Q: What does r²SCAN with HSE06 band edges give for the As_Al defect in ordered AlSb₀.₁₂₅As₀.₈₇₅ (#216) (atomic position 16e: 0.13, 0.13, 0.13)?
A: The unpaired electrons (charge +2) is 0.00, the unpaired electrons (charge +1) is 1 and the unpaired electrons (charge 0) is 0.00.

Q: What does DFT-r2SCAN give for a (100)-oriented surface of K₂S₃ (potassium trisulfide) (#36) (7.2 Å slab)?
A: The surface energy is 0.29 J/m².

Q: What does r²SCAN+rVV10 give for Au1 Ca1 Sb1 (#194)?
A: The shear modulus is 29.5 GPa and the Young's modulus is 76 GPa.

Task: estimate the HSE06 + SOC result for KLi2As (Pmmn).
Answer: undoped Seebeck coefficient (a, 900 K) 272 μV/K, undoped Seebeck coefficient (b, 900 K) -530 μV/K and undoped Seebeck coefficient (c, 900 K) -860 μV/K

Task: estimate the SevenNet-0 (machine-learned potential) result for In4 Ni1 Rh2 (#139).
Answer: bulk modulus 113 GPa

Task: estimate the r²SCAN+rVV10 result for orthorhombic Si₂N₂O(110) covered by rhombohedral Ni₃S₂(213̄1) (remark: this method failed a lab check: work of separation).
Answer: work of separation 0.70 J/m²

Q: What does DFT-r2SCAN give for RhPtZn4 (C2/m)?
A: The resistivity times mean free path along worst axis is 18.2 ×10⁻¹⁶ Ω m².

Task: estimate the r²SCAN+U result for Co1 La1 O6 Tc1 (#149).
Answer: hole mass (in the ab plane) 9.8 m_e and hole mass (along c) 15 m_e

Q: What does r²SCAN+U give for Ca2MnAlO6 (P21/c)?
A: The field gradient Vzz (Ca) is 1.54 ×10²¹ V/m², the field gradient's asymmetry (Ca) is 0.99, the quadrupole coupling size (Ca) is 1.52 MHz, the highest NQR line (Ca) is 0.292 MHz, the field gradient Vzz (Mn) is 0.17 ×10²¹ V/m² and the field gradient's asymmetry (Mn) is 0.91.

Task: estimate the r²SCAN+rVV10 result for Cs2NbTe3 (Cmcm).
Answer: site moments (Nb) 0.79 μB

Q: What does DFT-r2SCAN give for Mn1 Se3 Zr1 (#12)?
A: The energy above hull is 85 meV/atom, the cohesive energy is 4.54 eV/atom and the density is 5.20 g/cm³.

Task: estimate the DFT-HSE06 result for Ce1 Se3 Y1 (#63).
Answer: calculated least direct gap 1.71 eV